{"compound": "La4As3S", "space_group": "P2/c", "method": "r²SCAN+rVV10", "unit cell volume [Å³]": 454.4, "number of formula units Z": 2, "volume per atom [Å³]": 28.40}
{"compound": "monoclinic FeVSe₂", "space_group": "P2₁/c", "method": "r²SCAN+rVV10", "unit cell volume [Å³]": 317.4, "number of atoms in the cell": 16}
{"compound": "B2 MgTl", "space_group": "Pm-3m", "method": "r2SCAN", "unit cell volume [Å³]": 47.72, "number of atoms in the cell": 2, "volume per atom [Å³]": 23.86}
{"compound": "MnTiGeO5", "space_group": "P-1", "method": "r²SCAN+U", "unit cell volume [Å³]": 193.8, "number of formula units Z": 2}
{"compound": "tetragonal Nb₄Cu₈Al₃Ga", "space_group": "I4/mmm", "method": "BEEF-vdW", "unit cell volume [Å³]": 459.2, "number of formula units Z": 2, "volume per atom [Å³]": 14.35}
{"compound": "Hf3ZrSb2As2", "space_group": "P-3m1", "method": "PET-OMAD-S (machine-learned potential)", "unit cell volume [Å³]": 340.6, "number of atoms in the cell": 16}
{"compound": "orthorhombic YAl₂N₃", "space_group": "Pmmm", "method": "PBE", "unit cell volume [Å³]": 130.8, "number of formula units Z": 2, "volume per atom [Å³]": 10.90}
{"compound": "CaAgSbO4", "space_group": "I-4", "method": "PBEsol", "unit cell volume [Å³]": 269.1, "number of formula units Z": 2}
{"compound": "tetragonal TiPt₂Cu", "space_group": "P4/mmm", "method": "EAM (force field)", "unit cell volume [Å³]": 58.92, "number of formula units Z": 1}
{"compound": "trigonal CsRb₃K₂Bi₂", "space_group": "P3m1", "method": "r²SCAN+rVV10", "unit cell volume [Å³]": 391.0, "number of formula units Z": 1}
{"compound": "Rb2Mn5S6", "space_group": "F222", "method": "PBE", "unit cell volume (Z = 4) [Å³]": 1312}
{"compound": "tetragonal Co₇Pt", "space_group": "P4/mmm", "method": "r2SCAN", "unit cell volume (Z = 1) [Å³]": 92.16}
{"compound": "trigonal Se", "space_group": "P3₁21", "method": "PBE", "remark": "doubtful", "unit cell volume (3 atoms) [Å³]": 86.82}
{"compound": "cubic K₂TeCl₆", "space_group": "Fm-3m", "method": "r²SCAN+rVV10", "unit cell volume (Z = 4) [Å³]": 1010}
{"compound": "ZnCdN12", "space_group": "P1", "method": "HSE06", "unit cell volume [Å³]": 226.7, "number of formula units Z": 1}
{"compound": "CsK2Au3Bi2", "space_group": "R-3m", "method": "r²SCAN+rVV10", "unit cell volume (hexagonal axes, 24 atoms) [Å³]": 765.8}
{"compound": "In6W5O24", "space_group": "P2", "method": "r2SCAN", "unit cell volume (35 atoms) [Å³]": 431.6}
{"compound": "monoclinic Lu₂TiO₅", "space_group": "P2₁/m", "method": "PBE", "unit cell volume [Å³]": 209.3, "number of atoms in the cell": 16}
{"compound": "rock-salt GaAs", "space_group": "Fm-3m", "method": "PBEsol", "unit cell volume (Z = 4) [Å³]": 149.5, "volume per atom [Å³]": 18.69}
{"compound": "orthorhombic HgZn₃S₂Se₂", "space_group": "Pmm2", "method": "LDA", "unit cell volume (8 atoms) [Å³]": 170.8}
{"compound": "monoclinic RhF₄", "space_group": "P2₁/c", "method": "r²SCAN+rVV10", "unit cell volume (10 atoms) [Å³]": 120.1}
{"compound": "cubic CuV₄Te₈", "space_group": "F-43m", "method": "r²SCAN+rVV10", "unit cell volume [Å³]": 1298, "number of formula units Z": 4}
{"compound": "rhombohedral B₃Al₅As₃Sb₅", "space_group": "R3m", "method": "PBEsol", "unit cell volume (hexagonal axes, 48 atoms) [Å³]": 1086}
{"compound": "X2-Lu2SiO5", "space_group": "C2/c", "method": "HSE06", "unit cell volume [Å³]": 830.7, "number of atoms in the cell": 64}
{"compound": "cubic NaYPdSn", "space_group": "F-43m", "method": "r2SCAN", "unit cell volume (16 atoms) [Å³]": 327.4}
{"compound": "tetragonal Ni₉Sn", "space_group": "P4/m", "method": "r2SCAN", "unit cell volume (Z = 1) [Å³]": 113.6}
{"compound": "hexagonal Mn₄InFeO₇", "space_group": "P6₃/mmc", "method": "PBE+U", "unit cell volume (26 atoms) [Å³]": 348.9}
{"compound": "orthorhombic LaTaO₄", "method": "r2SCAN", "unit cell volume (24 atoms) [Å³]": 328.4, "volume per atom [Å³]": 13.69}
{"compound": "tetragonal LaCuAlSi₂", "space_group": "I4mm", "method": "BLYP", "unit cell volume [Å³]": 199.4, "number of formula units Z": 2}
{"compound": "orthorhombic InGa₃P₃Sb", "space_group": "Pmm2", "method": "GFN1-xTB (tight binding)", "unit cell volume [Å³]": 194.5, "number of formula units Z": 1, "volume per atom [Å³]": 24.31}
{"compound": "orthorhombic Ta₂W₂Ru", "space_group": "Fmmm", "method": "SOGGA11", "unit cell volume [Å³]": 331.2, "number of formula units Z": 4}
{"compound": "rhombohedral MoPt₃", "space_group": "R-3m", "method": "HSE06", "unit cell volume (hexagonal axes) [Å³]": 181.2, "number of atoms in the cell": 12}